Computed values

| Compound | Symmetry | Method | Conventional cell volume (8 atoms) [Å³] | Volume per atom [Å³] |
|---|---|---|---|---|
| Ni6 Ta1 V1 | Pmm2 | MACE-MPA-0 (machine-learned potential) | 94.76 | 11.84 |